## Sr8TeSe5 (space group C2/m)
HSE results
remark: doubtful: it includes the strain energy of another functional's geometry
ΔE$_{f}$: -1.84 eV atom⁻¹

## RbLiNbCl$_{6}$ (space group P$\bar{3}$1c)
r2SCAN+rVV10 results
ΔE$_{f}$: -1.87 eV atom⁻¹

## Li3Pt2As (space group I41/amd)
r²SCAN results
ΔE$_{f}$: -0.73 eV atom⁻¹

## Rb$_{6}$PdGe$_{4}$Cl$_{24}$ (space group C2/m)
r2SCAN+rVV10 results
ΔE$_{f}$: -1.52 eV atom⁻¹

## HfPt$_{5}$ (space group Cmmm)
rev-vdW-DF2 results
remark: doubtful: it includes the strain energy of another functional's geometry
ΔE$_{f}$: -0.76 eV atom⁻¹

## Ga$_{2}$HfO$_{3}$ (space group P2$_{1}$/c)
r²SCAN results
ΔE$_{f}$: -2.39 eV atom⁻¹

## Zn$_{2}$InTeO$_{6}$ (space group C2/c)
r²SCAN results
ΔE$_{f}$: -1.42 eV atom⁻¹

## MgMnPd (space group P4/nmm)
r²SCAN results
ΔE$_{f}$: -0.42 eV atom⁻¹

## TiTa$_{6}$Mo$_{5}$ (space group Cmmm)
r²SCAN results
ΔE$_{f}$: -0.15 eV atom⁻¹

## NiRh$_{2}$Al$_{4}$ (space group R$\bar{3}$m)
r²SCAN results
ΔE$_{f}$: -0.87 eV atom⁻¹

## SbO(AsO$_{4}$) (space group P2$_{1}$2$_{1}$2$_{1}$)
r²SCAN results
ΔE$_{f}$: -1.39 eV atom⁻¹

## Mn5Al6 (space group Immm)
MACE-MPA-0 (machine-learned potential) results
ΔE$_{f}$: -0.24 eV atom⁻¹

## LaSc (space group Cmcm)
r²SCAN results
ΔE$_{f}$: 0.07 eV atom⁻¹

## dimorphite (As$_{4}$S$_{3}$)
r2SCAN+rVV10 results
ΔE$_{f}$: -0.12 eV atom⁻¹

## α-SrAl$_{2}$O$_{4}$
HSE06+D3 results
ΔE$_{f}$: -3.22 eV atom⁻¹
observed: formation enthalpy = -2338.9 kJ/mol, or -3.463 eV/atom (α, 298 K)

## Ba$_{3}$La$_{4}$O$_{9}$ (space group R32)
LDA results
remark: doubtful: it includes the strain energy of another functional's geometry
ΔE$_{f}$: -3.38 eV atom⁻¹

## Gd$_{4}$N$_{2}$SeS$_{2}$ (space group C2/m)
r²SCAN results
ΔE$_{f}$: -2.11 eV atom⁻¹

## Sr4In2Au6Sn3Ge5 (space group Fmm2)
PET-MAD-S 1.6 (machine-learned potential) results
ΔE$_{f}$: -0.51 eV atom⁻¹

## BaAg$_{2}$MnTe$_{4}$ (space group I222)
MS1 results
remark: doubtful: it includes the strain energy of another functional's geometry
ΔE$_{f}$: -0.52 eV atom⁻¹

## CoNi$_{2}$Ga$_{2}$Ge (space group Amm2)
r²SCAN results
ΔE$_{f}$: -0.30 eV atom⁻¹

## Nb$_{4}$Co$_{6}$SiGe (space group P$\bar{3}$m1), 1 + 1 superlattice
MACE-MPA-0 (machine-learned potential) results
ΔE$_{f}$: -0.39 eV atom⁻¹

## Y2CoRh2Ge (space group C2/m)
WC results
remark: doubtful: it includes the strain energy of another functional's geometry
ΔE$_{f}$: -0.73 eV atom⁻¹

## C$_{12}$H$_{12}$CrO$_{6}$ (space group R3c)
r2SCAN+rVV10 results
ΔE$_{f}$: -0.37 eV atom⁻¹

## Rb$_{2}$Ba$_{3}$Fe$_{4}$WO$_{13}$ (space group P6$_{3}$mc)
r2SCANh results
ΔE$_{f}$: -2.33 eV atom⁻¹